Computed values

Task: estimate the r2SCAN+U+rVV10 result for VBr3 (vanadium bromide) (P-1, no. 2) (at 300 K).
Answer: ω at 50% κ_ph accumulation (100 nm grains) 44 cm-1 and ω at 90% κ_ph accumulation (100 nm grains) 108 cm-1

Task: estimate the r2SCAN+U shifted to the HSE06 gap result for Li2FeTeO6 (P1).
Answer: index of refraction at 63° to the a-axis for a wavelength of 589 nm 2.27, refractive index at 589 nm at 10° to the c axis 3.40 and index of refraction at 29° to the a-axis for a wavelength of 589 nm 3.79

Task: estimate the PBEsol+DMFT at 600 K with J = 0.54 eV and a fixed double counting, paramagnetic result for thiospinel V2CuS4 (j: 0.54, double counting: fixed, kelvin: 600).
Answer: DMFT bandgap E_g in the PM phase 0.0 eV, DMFT mass enhancement 2.10, electronic specific heat coefficient γ per formula unit from dynamical mean-field theory 26.7 mJ/(mol K²), largest long-lived local moment along one axis in paramagnetic DMFT 1.10 μ_B and largest instantaneous local magnetic moment along one axis from DMFT 2.03 μ_B
Experimentally, V2CuS4 (spinel, Fd-3m) has a band gap of 0 eV (a metal, no gap).

Task: estimate the r2SCAN shifted to the HSE06 gap result for Cs4Ca3F10 (cesium calcium fluoride) (I4/mmm, no. 139).
Answer: direct absorption edge (α = 1 μm⁻¹) 8.60 eV, computed E_onset − E_g 0.20 eV, direct absorption edge (α = 10 μm⁻¹) 9.64 eV, α_direct at λ = 589 nm 0.00 per μm and theoretical maximum power conversion efficiency of a 0.5 μm thick solar cell from direct absorption 0.0 %